First-principles data

Cr₃Os₇C₂ (space group P6̄m2); DFT (r2SCAN); volume per atom 12.0 Å^3/atom
Sr2CaPt7B2 (space group R-3m); DFT (r2SCAN); energy width ΔE of the hyperbolic window 0.00 eV; mean ε2 over 800–2500 nm (interband only, no Drude term) 41
Sr2SiS4 (space group Pnma); r2SCAN+rVV10; electron effective mass along [010] 0.71 m_0; electron effective mass along c 0.75 m_0; me* along a 35 m_0
KZn₂(BO₃)Cl₂ (space group R32), mobile holes (h⁺); r2SCAN + spin-orbit coupling; Seebeck coefficient at 300 K and a carrier concentration of 1e+18 cm⁻³ 675 μV K⁻¹; Seebeck coefficient at 300 K and a carrier concentration of 1e+19 cm⁻³ 477 μV K⁻¹; Seebeck coefficient at 300 K and a carrier concentration of 1e+20 cm⁻³ 279 μV K⁻¹; Seebeck coefficient at 300 K and a carrier concentration of 1e+21 cm⁻³ 94 μV K⁻¹